Simulation summary

formula  symmetry  system  theory  result
Li2MnBr4  Cmmm  -  r2SCAN+U and HSE06  strongest infrared line 154 cm-1; strongest infrared line's intensity 557 km/mol; total infrared intensity 1765 km/mol; highest polar longitudinal frequency 315 cm-1
cotunnite-type lead bromide  -  positive charge carriers (holes)  HSE06+SOC  Seebeck coefficient at 300 K (doping 1e+18 per cm³) 767 μV/K; Seebeck coefficient at 300 K (doping 1e+19 per cm³) 568 μV/K; Seebeck coefficient at 300 K (doping 1e+20 per cm³) 370 μV/K; Seebeck coefficient at 300 K (doping 1e+21 per cm³) 171 μV/K
ZnAlON  Pmc2_1  -  DFT-r2SCAN  largest Pockels coefficient 2.62 pm/V; largest n3r 22.5 pm/V; largest n3r over the permittivity along the field 2.41 pm/V
RbBa2IO6  R-3  -  DFT-r2SCAN  electron mass (in the ab plane) 0.61 m_e; electron mass (along c) 0.65 m_e